r2SCAN+U run on Ruddlesden-Popper Sr3Fe2O6, O(i) finished: binding energy of one added O atom = 0.31 eV, volume that one added O atom takes up = 0.7 Å³, change of the cell's net moment with one O atom added = 0.00 μB, size of the change of volume on adding one O atom = 0.7 Å³
r2SCAN meta-GGA run on lanthanum tin oxide LaSnO [P4/nmm, no. 129], O(i) finished: binding energy of one added O atom = 3.24 eV, volume that one added O atom takes up = 4.4 Å³, change of the cell's net moment with one O atom added = 0.00 μB